Formula & Symmetry & Theory & Result \\
\hline
Cu6Zn6Al & Fmm2 & r2SCAN & cell volume V (104 atoms) 1326 Å³ \\
LiO$_6$Te$_2$Tm & R3, no. 146 & r2SCAN+rVV10 & volume of the conventional unit cell (hexagonal axes, 30 atoms) 468.0 Å³ \\
TaTi$_3$ & Fm$\bar{3}$m, no. 225 & r2SCAN & cell volume (16 atoms) 278.7 Å³ \\
Al$_6$As$_3$NP$_2$ & P31m, no. 157 & PBE & volume of the unit cell (Z = 1) 238.4 Å³ \\
BaSrCa2O8 & C2/m & MS1 & unit-cell volume 356.0 Å³; number of atoms in the cell 24 \\
AlO$_4$V & F$\bar{4}$3m, no. 216 & PET-MAD-S 1.6 (machine-learned potential) & cell volume V (Z = 4) 502.2 Å³; volume per atom 20.93 Å³ \\
Al$_3$CuRu$_2$ & Cmmm, no. 65 & BEEF-vdW & volume of the conventional unit cell 162.3 Å³; number of formula units Z 2 \\
Ac$_2$LiO$_6$Ta & P2$_1$/c, no. 14 & r2SCAN & cell volume 269.2 Å³; number of formula units Z 2; volume per atom 13.46 Å³ \\
monoclinic Cu$_6$Sn$_5$ & - & BEEF-vdW & volume of the conventional unit cell 834.2 Å³; number of atoms in the cell 44 \\
F$_2$H$_4$O$_2$Zn & C2/m, no. 12 & BEEF-vdW & cell volume 165.1 Å³; number of formula units Z 2 \\
H$_4$InKO$_4$ & C2, no. 5 & r2SCAN & unit cell volume 203.8 Å³; number of atoms in the cell 20 \\
CaCu$_2$K$_2$Se$_4$ & C2/m, no. 12 & r2SCAN+rVV10 & cell volume 444.4 Å³; number of formula units Z 2 \\
CN$_2$Zn & R$\bar{3}$m, no. 166 & HSE06 & cell volume (hexagonal axes, Z = 3) 129.7 Å³ \\
CHf$_2$Zr & C2/m, no. 12 & MACE-MPA-0 (machine-learned potential) & unit cell volume (8 atoms) 146.3 Å³ \\
Co$_2$NbSb$_2$Sc & R3m, no. 160 & PET-OMat-S (machine-learned potential) & volume of the conventional unit cell (hexagonal axes) 327.0 Å³; number of atoms in the cell 18 \\
Hg$_6$S$_3$Se$_2$Te & P3m1, no. 156 & Stillinger-Weber (force field) & cell volume V 328.0 Å³; number of formula units Z 1; volume per atom 27.33 Å³ \\
BaC$_2$N$_2$S$_2$ & C2/c, no. 15 & r2SCAN & unit cell volume 611.5 Å³; number of formula units Z 4; volume per atom 21.84 Å³ \\
NbO$_4$W & Cmmm, no. 65 & PBE & volume of the conventional unit cell 139.5 Å³; number of atoms in the cell 12 \\
Ge$_6$NbTa$_2$ & C222, no. 21 & MACE-MPA-0 (machine-learned potential) & cell volume (Z = 2) 292.2 Å³ \\
MnP-type PdSi & Pnma & r2SCAN & cell volume V (8 atoms) 118.2 Å³ \\
OsFe3C4 & R3 & PET-OMat-S (machine-learned potential) & unit-cell volume (hexagonal axes) 215.6 Å³; number of atoms in the cell 24 \\
MoPRh & Pnma, no. 62 & r2SCAN & unit cell volume (12 atoms) 162.6 Å³ \\
AgAlS$_2$ & P$\bar{4}$m2, no. 115 & r2SCAN+rVV10 & unit-cell volume (Z = 1) 83.72 Å³ \\
Li$_4$O$_6$SbV & C2, no. 5 & PBE & cell volume V (24 atoms) 231.2 Å³ \\
AsCa$_2$LiO & P4/mmm, no. 123 & r2SCAN+D3(BJ) & volume of the conventional unit cell 87.90 Å³; number of atoms in the cell 5 \\
O$_2$Si & I4$_1$/amd, no. 141 & PBEsol & unit cell volume (Z = 4) 103.0 Å³ \\
CePt2 & Fd-3m & HSEsol & conventional cell volume 455.5 Å³; number of formula units Z 8 \\
Be$_2$P$_3$SbSi$_2$ & C2, no. 5 & PBEsol+SOC & conventional cell volume 290.0 Å³; number of formula units Z 2 \\
rock-salt FNa & - & vdW-DF-cx & unit-cell volume 103.0 Å³; number of atoms in the cell 8 \\
Co$_2$PdSc$_3$ & P4/mmm, no. 123 & r2SCAN & cell volume (Z = 1) 98.01 Å³ \\
N$_2$TiZr & C2/m, no. 12 & PET-OMat-S (machine-learned potential) & unit cell volume (24 atoms) 263.2 Å³ \\
AuMn$_7$N$_2$ & P4/mmm, no. 123 & r2SCAN & volume of the conventional unit cell 128.0 Å³; number of formula units Z 1; volume per atom 12.80 Å³ \\